First-principles data

## monoclinic Ag₃SnSe₂S₂ (No. 5), (001) facet, half a plane of Ag termination above Se
r²SCAN+rVV10 results
work function Φ: 5.85 eV

## orthorhombic In₄As₃P (No. 25), point defect As_In, site 1a at 0 0 0
r²SCAN+rVV10 with HSE06 band edges results
remark: further charges may be stable
(+2/+1) level relative to the valence band maximum: 0.34 eV
(+2/+1) level's depth below the conduction band minimum: 0.30 eV

## tetragonal TiNiPt₂ (No. 139)
r2SCAN results
ε2 at 3 eV excluding the intraband (Drude) term: 27
ε2 at 5 eV excluding the intraband (Drude) term: 7.8

## cubic Cu₇Ag (No. 225)
PBEsol results
near-Fermi-level density of states (DOS, window half-width ≈ 0.2 eV): 0.318 states/eV per atom

## orthorhombic CuNiSbS₃ (No. 19), point defect V_Cu, in the growth that favours it most
r²SCAN with HSE06 band edges results
charge-state 0 formation energy (EF at the VB maximum): 1.19 eV
charge-state -1 formation energy (EF at the VB maximum): 1.21 eV

## non-crystalline O₆₀Sc₄₀, point defect C_O, mean over sites
HSE06 results
remark: this method failed its lab check; a learned potential made the glass
(+2/0) level relative to the valence band maximum: 3.19 eV
(+2/0) level's depth below the conduction band minimum: 2.29 eV
(+1/-1) level relative to the valence band maximum: 3.41 eV
(+1/-1) level's depth below the conduction band minimum: 2.08 eV
(0/-2) level relative to the valence band maximum: 3.40 eV
(0/-2) level's depth below the conduction band minimum: 2.08 eV

## tetragonal LaNaOS (No. 129)
HSE06 results
lowest ω_opt(Γ) (< 0 if imaginary): 46.35 cm-1

## orthorhombic Sc₄Sb₃Se (No. 65)
BEEF-vdW results
calculated band-gap energy: 0.00 eV

## monoclinic TlYCl₄ (No. 15)
r²SCAN+rVV10 results
calculated band-gap energy: 4.26 eV

## orthorhombic Ti₃MoAl₂ (No. 65), -1.5% biaxial strain in the (100) plane
r2SCAN results
unit-cell parameter a: 4.570 Å
b: 13.37 Å
lattice parameter c: 6.146 Å
ρ: 5.191 g/cc
average nearest-neighbor distance: 2.677 Å
distance from molybdenum to the closest atom in its first coordination shell: 2.651 Å

## Cu2InGaTe4 (I-42m), at 300 K
r²SCAN+rVV10 results
median mean free path (MFP) of heat-conducting phonons: 150 nm
median group velocity vg of the heat carriers: 1.9 km s⁻¹
thermal-conductivity-weighted median phonon lifetime: 81 ps

## monoclinic terbium tantalate (TbTaO₄) (No. 15), point defect Zr_Tb, in the growth that favours it most
r²SCAN with HSE06 band edges results
defect formation energy at mid-gap: -0.98 eV

## pyrope (Mg₃Al₂Si₃O₁₂)
B3LYP results
E_f: -3.11 eV/atom
experiment: formation enthalpy = -6286.5 kJ/mol (pyrope, 298 K, assessed for consistency with phase equilibria)

## cubic CoNiP (No. 216)
r2SCAN results
ε2 at 3 eV excluding the intraband (Drude) term: 12
ε2 at 5 eV excluding the intraband (Drude) term: 7.2

## tetragonal MgRu₂Zn (No. 99)
r2SCAN results
reflectivity at 450 nm: 61 %
reflectivity at 550 nm: 63 %
reflectivity at 633 nm: 66 %
reflectivity at 650 nm: 66 %

## Zn5GaAl2 (Pbam)
r2SCAN results
D(EF): 0.28 per eV per atom

## Ba2NbO3N (Immm)
r2SCAN results
hole eff. mass (b direction): 0.15 m_e
hole effective mass along the a axis: 0.98 m_e

## monoclinic Ga₃SiCN₃ (No. 6)
QSGW with the vertex results
QP energy gap at the vertex-corrected QSGW level: 4.37 eV
vertex-corrected QSGW direct band gap: 4.37 eV

## triclinic Cs₂Hg₂NiBr₈ (No. 2)
r²SCAN+U+rVV10 shifted to the HSE06 gap results
calculated optical absorption onset relative to Eg: 0.36 eV
energy at which direct absorption first reaches 10 per micrometre: 3.57 eV
589 nm absorption coefficient due to k-conserving transitions: 0.00 per μm
η_max of an ideal 0.5 μm thick solar cell (direct transitions only): 2.6 %

## L12-ordered Pt₃Ni, +6.75% shear strain between [110] and [001]
MEAM (force field) results
remark: without LO-TO splitting
highest optical phonon frequency at Γ: 226 cm-1

## tetragonal BaHfN₂ (No. 129), electrons in the conduction band
r²SCAN+SOC results
thermopower at 300 K for a doping level of 1e+18 cm⁻³: -457 μV K⁻¹
thermopower at 300 K for a doping level of 1e+19 cm⁻³: -259 μV K⁻¹
thermopower at 300 K for a doping level of 1e+20 cm⁻³: -78 μV K⁻¹
thermopower at 300 K for a doping level of 1e+21 cm⁻³: -30 μV K⁻¹

## trigonal BaBi₂O₆ (No. 162)
r2SCAN results
valence band edge slope dE_v/dT at 300 K with fixed lattice parameters: 0.58 meV/K
shift of the valence band top due to zero-point vibrations in a fixed cell: 245 meV
valence band edge shift at 300 K (fixed lattice): 358 meV

## cubic Y₂ZnSe₄ (No. 227), point defect Zn_Se
HSE06 results
(+2/+1) level relative to the valence band maximum: 1.00 eV
(+2/+1) level's depth below the conduction band minimum: 0.06 eV
(+1/0) level relative to the valence band maximum: 1.04 eV
(+1/0) level's depth below the conduction band minimum: 0.01 eV

## monoclinic YPd₂Au₆ (No. 12)
r2SCAN results
Au–Au nearest-neighbor distance: 2.86 Å
distance between the nearest palladium and gold atoms: 2.88 Å
distance between the nearest yttrium and palladium atoms: 2.91 Å